Calculated properties

Within r2SCAN+rVV10, Sn6AsTe3Se2 [C2/m] is found to have an absorption of a small sphere in water (400 to 700 nm) of 8.5 μm²/μm³ and an absorption of a small sphere in water (700 to 1350 nm) of 1.5 μm²/μm³.